Compound; Space group; Functional; Result
Np2AsON; P3m1; r²SCAN; "mean Bader basin volume V_Bader of Np 18.2 Å³; mean Bader basin volume V_Bader of As 26.0 Å³; mean Bader basin volume V_Bader of O 11.6 Å³; mean Bader basin volume V_Bader of N 13.9 Å³"
cubic SrMg22Ga6; Fm-3m; r²SCAN; "mean Bader basin volume V_Bader of Sr 20.6 Å³; mean Bader basin volume V_Bader of Mg 13.6 Å³; mean Bader basin volume V_Bader of Ga 52.8 Å³"
tetragonal La2Ni4AgSi3; P-4m2; r²SCAN; "mean Bader basin volume V_Bader of La 20.1 Å³; mean Bader basin volume V_Bader of Ni 14.8 Å³; mean Bader basin volume V_Bader of Ag 17.7 Å³; mean Bader basin volume V_Bader of Si 16.8 Å³"
tetragonal La2RhIrB2N2; P-4m2; r²SCAN; "mean Bader basin volume V_Bader of La 19.1 Å³; mean Bader basin volume V_Bader of Rh 15.7 Å³; mean Bader basin volume V_Bader of Ir 18.1 Å³; mean Bader basin volume V_Bader of B 5.2 Å³; mean Bader basin volume V_Bader of N 15.3 Å³"
HfTiAuN; Cmcm; r²SCAN; "mean Bader basin volume V_Bader of Hf 13.0 Å³; mean Bader basin volume V_Bader of Ti 9.9 Å³; mean Bader basin volume V_Bader of Au 22.7 Å³; mean Bader basin volume V_Bader of N 11.8 Å³"
monoclinic Mg8Pd2Al; C2/m; r²SCAN; "mean Bader basin volume V_Bader of Mg 9.1 Å³; mean Bader basin volume V_Bader of Pd 50.3 Å³; mean Bader basin volume V_Bader of Al 53.1 Å³"
LaAu3(CN)6·3H2O; P63/mcm; r2SCAN+rVV10; "mean Bader basin volume V_Bader of La 17.8 Å³; mean Bader basin volume V_Bader of Au 24.5 Å³; mean Bader basin volume V_Bader of C 11.0 Å³; mean Bader basin volume V_Bader of O 17.4 Å³; mean Bader basin volume V_Bader of N 19.4 Å³; mean Bader basin volume V_Bader of H 2.0 Å³"
orthorhombic Ti5Sn2Sb; Pbam; r²SCAN; "mean Bader basin volume V_Bader of Ti 13.3 Å³; mean Bader basin volume V_Bader of Sn 27.7 Å³; mean Bader basin volume V_Bader of Sb 27.8 Å³"
orthorhombic Y4N2S3; Pnnm; r²SCAN; "mean Bader basin volume V_Bader of Y 14.7 Å³; mean Bader basin volume V_Bader of N 17.3 Å³; mean Bader basin volume V_Bader of S 30.0 Å³"
tetragonal Rb2Na4Be2O5; P42/mnm; r²SCAN; "mean Bader basin volume V_Bader of Rb 24.1 Å³; mean Bader basin volume V_Bader of Na 8.6 Å³; mean Bader basin volume V_Bader of Be 1.7 Å³; mean Bader basin volume V_Bader of O 19.2 Å³"
triclinic Pd2Ag9Au; P-1; r²SCAN; "mean Bader basin volume V_Bader of Pd 17.0 Å³; mean Bader basin volume V_Bader of Ag 16.5 Å³; mean Bader basin volume V_Bader of Au 19.2 Å³"
K8SnSb4; Fd-3m; r2SCAN+rVV10; "mean Bader basin volume V_Bader of K 24.9 Å³; mean Bader basin volume V_Bader of Sn 28.1 Å³; mean Bader basin volume V_Bader of Sb 63.6 Å³"
SrPd(SeO3)2; C2/c; r²SCAN; "mean Bader basin volume V_Bader of Sr 17.5 Å³; mean Bader basin volume V_Bader of Pd 17.4 Å³; mean Bader basin volume V_Bader of Se 15.0 Å³; mean Bader basin volume V_Bader of O 15.7 Å³"
orthorhombic Nb2As; Pnma; r²SCAN; "mean Bader basin volume V_Bader of Nb 15.9 Å³; mean Bader basin volume V_Bader of As 19.3 Å³"
Y3In2Te6; C2/m; r2SCAN+rVV10; "mean Bader basin volume V_Bader of Y 16.5 Å³; mean Bader basin volume V_Bader of In 25.7 Å³; mean Bader basin volume V_Bader of Te 44.9 Å³"
hexagonal TiSb; P63/mmc; r²SCAN; "mean Bader basin volume V_Bader of Ti 11.9 Å³; mean Bader basin volume V_Bader of Sb 31.7 Å³"